{"formula": "B2 RhAl", "sg": "Pm-3m", "case": "Ge substituting for Rh, 1 in 32", "xc": "DFT-PBEsol", "remark": "doubtful", "substitution energy [eV]": 3.48}